First-principles data

- ZnHfN2 (zinc hafnium nitride) in I-42d: DFT (r2SCAN) (remark: signs depend on the cell's orientation) e14 component of the piezoelectric stress tensor 0.11 C m⁻², e36 component of the piezoelectric stress tensor -0.07 C m⁻²
- C8H18N2O4 in C2/m: HSE06+BSE exciton binding energy (lowest direct state) 3.686 eV, E_X (lowest bright state) 5.646 eV, refractive index at λ = 589 nm from the Bethe–Salpeter equation 1.598
- CaAg2 intermetallic in Imma, -1.5% (010) biaxial strain: MACE-MPA-0 (machine-learned potential) lowest Γ-point phonon frequency excluding acoustic modes (imaginary reported as negative) 44.76 cm^-1
- MoCrAl2B2 in Amm2: DFT (r2SCAN) net magnetic moment μ 0.0 μB per atom
- Bi2Te2Se in Cm: rVV10 modulus of rigidity (Hill average) 15.14 GPa, VRH Young's modulus 39.18 GPa, mixing energy relative to Bi2Te3 and Bi2Se3 in the R3m structure 10.81 meV atom⁻¹, ν (Hill average) 0.294
- Cs6HCl2F3 in C2/m: r2SCAN+rVV10 shifted to the HSE06 gap n(589 nm) at 49° from the a axis 1.61, refractive index at 589 nm for light polarized along b 1.61, refractive index at 589 nm at 34° to the c axis 1.62
- La2MgAu3Ge4 in P-4m2: DFT (r2SCAN) E_f -0.7 eV per atom
- ZrNi2Ir in P4/mmm: DFT (r2SCAN) E_f -0.6 eV per atom
- MgZn2PBr3 in Pm, on the lattice of CdZn2PBr3: r2SCAN+rVV10 calculated direct gap E_g,dir 2.346 eV
- Pt7Au intermetallic in Fm-3m: DFT (r2SCAN) G 53.5 GPa, modulus of elasticity 150 GPa, Poisson ratio 0.40, ρ 20.9 g/cm³, bulk modulus 256 GPa, universal anisotropic index 0.75
- Y3GaO6 (yttrium gallium oxide) in Cmc21: DFT (r2SCAN) largest longitudinal piezoelectric stress constant 0.27 C m⁻², maximum longitudinal piezoelectric strain coefficient 2.3 pC/N, maximum piezoelectric strain constant in shear 5.6 pC/N, hydrostatic piezoelectric strain coefficient (magnitude) 0.4 pC/N, maximum longitudinal g coefficient 19.2 mV m/N, max. coupling kt² 0.3 %
- LaSbO4 in P21/c, mobile electrons: HSE06 + spin-orbit coupling absolute Seebeck coefficient S(T = 900 K) at doping level N = 1e+18 cm⁻³ -551 uV/K, absolute Seebeck coefficient S(T = 900 K) at doping level N = 1e+19 cm⁻³ -354 uV/K, absolute Seebeck coefficient S(T = 900 K) at doping level N = 1e+20 cm⁻³ -169 uV/K
- Mg14AlBi intermetallic in P-6m2: DFT (r2SCAN) ρ 2.66 g/cm³, formation energy with respect to competing phases 47 meV atom⁻¹, crystal binding energy relative to isolated atoms 1.87 eV per atom, density of states at the Fermi level 0.35 per eV per atom
- CaPd4In intermetallic in F-43m: DFT (r2SCAN) mean Ca Bader volume 12.8 Å3, mean Pd Bader volume 18.7 Å3, mean In Bader volume 20.5 Å3
- SnSeO5 in C2/c, at p = 3 GPa: DFT (r2SCAN) electron effective mass m* 0.45 m_0
- LaRhZn11 in P-1, neutral Zn vacancy (next to 2 La, 1 Rh and 9 Zn), 26-atom cell: hybrid DFT (HSE06) D(E) averaged from about 0.4 eV below to about 0.4 eV above E_F 0.331 states/eV per atom